First-principles data

Mn4Rh4C [P4/mmm] | DFT (PBE) | net magnetic moment: 0.00 μB per formula unit
Li2Ca2IF5 [P4/nmm] | r2SCAN meta-GGA | net magnetic moment: 0.00 μB per formula unit
La3AlO6 [No. 148] | HSE06 hybrid DFT | net magnetic moment: 0.00 μB per formula unit
NiPt [R-3m] | DFT-LDA | net magnetic moment: 0.96 μB per formula unit
Ca3EuO4 [No. 221] | r2SCAN meta-GGA | net magnetic moment: 7.00 μB per formula unit
BaFeIrAs2 [No. 119] | r2SCAN meta-GGA | net magnetic moment: 0.00 μB per formula unit
calcite LuBO3 [No. 167] | r2SCAN meta-GGA | net magnetic moment: 0.00 μB per formula unit
Ag2HgSI2 [No. 36] | r2SCAN+rVV10 | net magnetic moment: 0.00 μB per formula unit
Sr2RuFeSe6 [C2/m] | HSE12 (remark: not the ground state) | net magnetic moment: 4.67 μB per formula unit
HfZrIrCo [No. 216] | r2SCAN+rVV10 (remark: not the ground state) | net magnetic moment: 1.76 μB per formula unit
CeNiGe3 [No. 42] | PBEsol+SOC (remark: another spin order may be lower) | net magnetic moment: 0.58 μB per formula unit
HfNi4As2 [P42/mnm] | r2SCAN meta-GGA (remark: the magnetic order is undecided) | net magnetic moment: 0.38 μB per formula unit
Nb2B3 [No. 63] | r2SCAN meta-GGA | net magnetic moment: 0.00 μB per formula unit
Au3Mn2 [No. 139] | r2SCAN meta-GGA (remark: not the ground state) | net magnetic moment: 8.60 μB per formula unit
MnAlAs2 [No. 122] | r2SCAN meta-GGA | net magnetic moment: 4.0 μB per formula unit
K2LiNbO4 [No. 82] | r2SCAN meta-GGA | net magnetic moment: 0.00 μB per formula unit